Cs2HgGeSe4 (C2/c) (temperature: 300) was studied in Boltzmann equation in PET-MAD, on a structure that the potential relaxed and DFT didn't, where its mean frequency-normalised phonon linewidth at 300 K from MLIP-based Boltzmann transport equals 11.19 %.
TlGeTeCl (Pmn21) (temperature: 300) was studied in Boltzmann equation in PET-MAD, on a structure that the potential relaxed and DFT didn't, where its mean frequency-normalised phonon linewidth at 300 K from MLIP-based Boltzmann transport equals 8.66 %.